Calculated properties

| formula | symmetry | functional | remark | magnetic moment [μB/formula unit] |
|---|---|---|---|---|
| Mn4Co8Pb3Si (manganese cobalt lead silicide) | R-3m | DFT (r2SCAN) | another spin order may be lower | 21.05 |
| monoclinic EuPO4 | - | vdW-DF3-opt2 | - | 6.0 |
| Ba2Cr3CoAs4 (barium chromium cobalt arsenide) | C2/m | DFT (r2SCAN) | - | 9.0 |
| intermetallic AgCo3CuAl3 | P4mm | AM05 | another spin order may be lower | 3.48 |
| LaAcGa2O6 (lanthanum actinium gallium oxide) | R32 | DFT (r2SCAN) | - | 0.00 |
| MgCd2ZnTe4 | I-42m | hybrid DFT (HSE06) | - | 0.00 |
| FeTe (iron telluride) | P42/mmc | DFT (r2SCAN) | - | 0.00 |
| ZnThN2 (zinc thorium nitride) | P3m1 | hybrid DFT (HSE06) | - | 0.00 |